Calculated properties

orthorhombic FeCoPt2 in Pmmm, orthorhombic by WC (remark: another spin order may be lower) -> net magnetic moment 5.46 μB/formula unit
monoclinic MnW3B8 in Pm, monoclinic by DFT (LDA) -> net magnetic moment 0.00 μB/formula unit
monoclinic Sc2NiAs in P2_1/m, monoclinic by DFT (r2SCAN) -> net magnetic moment 0.4 μB/formula unit
pyroxene-type BiGaO3 by r²SCAN+rVV10 -> net magnetic moment 0.00 μB/formula unit
SiBCP in R3m by DFT (r2SCAN) -> net magnetic moment 0.00 μB/formula unit
orthorhombic BaMg4P in Cmmm, orthorhombic by DFT (r2SCAN) -> net magnetic moment 0.00 μB/formula unit
triclinic Lu24Cu7MoO48 in P1, triclinic by r²SCAN+U (remark: the magnetic order is undecided) -> net magnetic moment 1.00 μB/formula unit
cubic RuCo2Ga in Fm-3m, cubic by SOGGA -> net magnetic moment 4.16 μB/formula unit